Simulation summary

| Compound | Symmetry | Case | Method | Result |
|---|---|---|---|---|
| Li4UO5 | I4/m | hydrogen interstitial defect (H_i) | r2SCAN with HSE06 band edges | unpaired electrons (charge +1) 0.00; unpaired electrons (charge 0) 1 |
| Ba2Pt2In | Immm | - | r2SCAN | log moment slope with log volume -2.09; hydrostatic bulk modulus 56.4 GPa |
| Sc2HfRh9 | P4/mmm | - | r2SCAN | mean Bader charge (Sc) 1.61 e; mean Bader charge (Hf) 1.80 e; mean Bader charge (Rh) -0.56 e |
| CaBi3O6 | R-3 | - | HSE06 | calculated band gap with spin-orbit coupling 0.00 eV |